At the Boltzmann equation in PET-MAD, on a structure that the potential relaxed and DFT didn't level, zinc-blende InAs in F-43m (temperature: 300, grain: 20) shows a direction-averaged κ_L for 20 nm grains at 300 K from the phonon BTE with an MLIP of 3.21 W/(m K).